Calculated properties

BaZr2O5 [C2/m, #12], electrons in the conduction band; HSE06 + SOC; Seebeck coefficient (1e+18 cm⁻³ doping, 600 K): -604 μV/K; Seebeck coefficient (1e+19 cm⁻³ doping, 600 K): -406 μV/K; Seebeck coefficient (1e+20 cm⁻³ doping, 600 K): -215 μV/K; Seebeck coefficient (1e+21 cm⁻³ doping, 600 K): -61 μV/K
NbCo3Si4 [R3]; DFT (r2SCAN); density of states N(E) averaged over approximately EF ± 0.2 eV: 0.805 states/eV per atom
Nb2InC MAX phase; DFT (r2SCAN); resistivity ρa at room temperature: 20 μΩ-cm; c-axis resistivity at room temperature: 41 μΩ-cm
trirutile Li2TiF6, free holes; HSE06 + SOC; Seebeck coefficient (1e+18 cm⁻³ doping, 900 K): 813 μV/K; Seebeck coefficient (1e+19 cm⁻³ doping, 900 K): 614 μV/K; Seebeck coefficient (1e+20 cm⁻³ doping, 900 K): 417 μV/K; Seebeck coefficient (1e+21 cm⁻³ doping, 900 K): 226 μV/K
AgZnScF6 [P-31c, #163], (10-10)-oriented surface, terminated by half a plane of Ag2F4, with ZnSc beneath; DFT (r2SCAN); calculated surface bandgap Eg: 3.18 eV
CdPb3Se4 [I-42m, #121]; B3PW91; calculated energy band gap: 1.79 eV
Sr4IrAu [P4/mmm, #123]; PET-OMat-S (machine-learned potential); GH: 13.84 GPa; Hill-averaged Young's modulus: 36.12 GPa; elastic modulus C11: 50.19 GPa; elastic modulus C12: 31.12 GPa; elastic modulus C13: 13.50 GPa; elastic modulus C33: 62.11 GPa
trigonal BaSi2; anisotropic Eliashberg theory in r²SCAN; Tc (anisotropic Eliashberg, r2SCAN, any SOC correction included): 0.1 K
MgCdHgTe3 [Imm2, #44]; DFT-PBEsol (remark: doubtful); ⟨ε∞⟩: 9.318; direction-averaged n(0): 3.053
Sr5In4 [C2/m, #12]; DFT (r2SCAN); imaginary part of the interband dielectric function at 0.5 eV: 48; imaginary part of the interband dielectric function at 0.75 eV: 18; imaginary part of the interband dielectric function at 1 eV: 17; imaginary part of the interband dielectric function at 1.25 eV: 22; imaginary part of the interband dielectric function at 1.5 eV: 22; imaginary part of the interband dielectric function at 2 eV: 12
Pt7Zn [Fm-3m]; DFT (r2SCAN); electrical resistivity at 300 K: 10.4 μΩ-cm
CsLiCdO2 [C2/m, #12]; DFT (r2SCAN); ΔEf: -1.47 eV atom⁻¹
BaCdOS [Cmcm, #63]; hybrid DFT (HSE06); calculated energy band gap: 2.78 eV
Sr2GaO4 [I4/mmm, #139]; SevenNet-0 (machine-learned potential); GH: 42.24 GPa; Hill-averaged Young's modulus: 112.3 GPa; elastic modulus C11: 153.1 GPa; elastic modulus C12: 74.84 GPa; elastic modulus C13: 86.37 GPa; elastic modulus C33: 196.7 GPa
Na2InRhO4 [P2/m, #10], substitutional lead impurity at the sodium site (Pb_Na) (site 1 of 2), 1 out of 8; hybrid DFT (HSE06) (remark: doubtful: it includes the strain energy of another functional's geometry); substitution energy: 4.07 eV
NaLiMgZrSe4 [P2/m, #10]; WC (remark: doubtful: it includes the strain energy of another functional's geometry); ΔEf: -1.30 eV atom⁻¹
CsMgAsO4·6H2O [F-43m]; DFT (r2SCAN); E_above_hull: 0.0 meV/atom; cohesive energy per atom: 3.84 eV atom⁻¹; density ρ: 2.55 g/cm³; vs experimental value: density 2.54 g/cm³ (291.35 K)
MgTaN2 [P4/mmm, #123]; DFT-PBEsol; ΔEf: -1.21 eV atom⁻¹
In2(C2O4)(SeO3)2·4H2O [P-1, #2], free holes; r²SCAN + SOC; Seebeck coefficient (1e+18 cm⁻³ doping, 300 K): 652 μV/K; Seebeck coefficient (1e+19 cm⁻³ doping, 300 K): 454 μV/K; Seebeck coefficient (1e+20 cm⁻³ doping, 300 K): 258 μV/K; Seebeck coefficient (1e+21 cm⁻³ doping, 300 K): 82 μV/K
NiLi7 [Fm-3m]; LAK; ΔEf: 0.12 eV atom⁻¹
FeP4O11 [P-1, #2]; r²SCAN+U (remark: without LO-TO splitting); highest optical phonon frequency at Γ: 1378 cm-1
CeCo2Ge2 [I4/mmm, #139], (001)-oriented surface, Ge-terminated, with 2 Co beneath; DFT (r2SCAN); WF: 4.79 eV
TlCr(PO4)2 [R-3, #148]; r²SCAN+U; calculated energy band gap: 0.00 eV
Na2IrH2F8 [C2/m, #12]; hybrid DFT (HSE06); calculated minimum direct band gap: 2.36 eV
NiMnCr2O6 [R3, #146], temperature: 300 K; r²SCAN+U; lattice thermal conductivity (κl) along [100]: 29 W/(m·K); lattice thermal conductivity along the b axis: 29 W/(m·K); lattice thermal conductivity κl in the c direction: 29 W/(m·K)
BaNb2Xe5F22 [Fmmm]; DFT (r2SCAN); avg. Bader charge (Ba): 1.82 e; avg. Bader charge (Nb): 3.16 e; avg. Bader charge (Xe): 1.26 e; avg. Bader charge (F): -0.66 e
La5Y3O12 [I2_12_12_1, #24], temperature: 600 K; DFT (r2SCAN); cutoff frequency for 50% of the phonon heat transport: 42 cm-1; cutoff frequency for 90% of the phonon heat transport: 98 cm-1
Cs3Cd2PaO6 [P-3m1, #164]; DFT (r2SCAN); E_above_hull: 76 meV/atom; cohesive energy per atom: 4.34 eV atom⁻¹; density ρ: 5.49 g/cm³; heat of formation with spin-orbit effects included: -2.049 eV atom⁻¹
RbClO3 [R3m, #160]; DFT (r2SCAN); elastic constant C11: 41.6 GPa; elastic constant C12: 13.7 GPa; elastic constant C13: 14.8 GPa; elastic constant C33: 22.0 GPa; elastic constant C44: 13.2 GPa; elastic constant C14: -1.0 GPa
BaSrBiInO6 [F-43m]; DFT (r2SCAN); avg. Bader charge (Ba): 1.59 e; avg. Bader charge (Sr): 1.66 e; avg. Bader charge (Bi): 2.65 e; avg. Bader charge (In): 2.03 e; avg. Bader charge (O): -1.32 e
ScZn2Si [P4/mmm, #123]; DFT (r2SCAN); zz component of the Sc electric-field-gradient tensor in its principal axis system: 0.50 ×10²¹ V/m²; electric field gradient asymmetry η at the scandium nucleus: 0.00; magnitude of the Sc quadrupole coupling constant: 2.65 MHz; highest NQR transition frequency for Sc: 0.568 MHz; zz component of the Zn electric-field-gradient tensor in its principal axis system: 2.68 ×10²¹ V/m²; electric field gradient asymmetry η at the zinc nucleus: 0.72
UNbB4 [P6/mmm, #191]; DFT (r2SCAN); N(EF): 0.37 per eV per atom